DFT results

| formula | symmetry | functional | CIE 1976 lightness | color coordinate a* | b* value | C* (CIELAB color) |
|---|---|---|---|---|---|---|
| Sc8CP3Te3 | R-3m, no. 166 | r2SCAN | 61 | 0.00 | -7 | 7 |
| Ta4NiGa intermetallic | P4/mcc, no. 124 | r2SCAN | 79 | 0.00 | 4 | 4 |
| La5Te5S | C2/m, no. 12 | r2SCAN+rVV10 | 54 | -2 | -5 | 5 |
| IrPdB (iridium palladium boride) | P21/m, no. 11 | r2SCAN | 77 | 0.00 | 6 | 6 |
| CoAl3 intermetallic | P42/mnm, no. 136 | r2SCAN | 74 | -2 | 0.00 | 2 |
| GdRh2B2C | I4/mmm, no. 139 | r2SCAN | 76 | -1 | -2 | 2 |
| BaScCo4P4 (barium scandium cobalt phosphide) | P4/mmm, no. 123 | r2SCAN | 70 | -1 | 2 | 2 |
| MgPt2B (magnesium platinum boride) | P6222, no. 180 | r2SCAN | 75 | 4 | 0.00 | 4 |
| MgMn2AuN (magnesium manganese gold nitride) | P4/mmm, no. 123 | r2SCAN | 73 | 0.00 | 3 | 3 |
| Hf3V4P4 (hafnium vanadium phosphide) | Immm, no. 71 | r2SCAN | 78 | -1 | 4 | 4 |
| Cu3Zn2 intermetallic | Fdd2, no. 43 | r2SCAN | 84 | 2 | 3 | 3 |
| RhAu2Bi8 intermetallic | C2/m, no. 12 | r2SCAN+rVV10 | 83 | 0.00 | -1 | 1 |
| inverse perovskite Tm3InN | - | r2SCAN | 78 | -1 | 4 | 4 |
| Ta6CN | P-31c, no. 163 | r2SCAN | 78 | -1 | -1 | 1 |
| ScWFe4 intermetallic | F-43m, no. 216 | r2SCAN | 83 | 0.00 | 4 | 4 |
| CrB-type YGe | Cmcm, no. 63 | r2SCAN | 70 | -2 | -4 | 5 |
| Mg3Pt4Sn intermetallic | I4/mmm, no. 139 | r2SCAN | 78 | 4 | 2 | 5 |
| BaY2Zn3 intermetallic | P4/mmm, no. 123 | r2SCAN | 77 | -1 | 2 | 2 |
| SrRu2GeP | I4mm, no. 107 | r2SCAN | 69 | 0.00 | -3 | 3 |
| Ca2Rh6B (calcium rhodium boride) | Fm-3m, no. 225 | r2SCAN | 84 | 3 | 1 | 3 |
| YRhPd2Ga4 intermetallic | R-3m, no. 166 | r2SCAN | 76 | 2 | 5 | 6 |
| Y3In | I4/mmm | r2SCAN | 81 | -3 | 12 | 12 |
| V6Ga2Al intermetallic | P-1, no. 2 | r2SCAN | 78 | 2 | 0.00 | 2 |
| Au6In2Sb (gold indium antimonide) | P-3m1, no. 164 | r2SCAN | 88 | 0.00 | -2 | 2 |